First-principles data

Calculations on a (010)-oriented surface of orthorhombic Hg2ZnTe3 in Imm2, orthorhombic (6.9 Å film) with r²SCAN+rVV10 (remark: doubtful: it includes the strain energy of another functional's geometry) yield a surface energy γ of 0.28 J/m².